First-principles data

1. BaZn2F7 (P21/c): r2SCAN net magnetic moment 1.0 μB/formula unit
2. MnPS3 (C2/m): r2SCAN (remark: not the ground state) net magnetic moment 5.0 μB/formula unit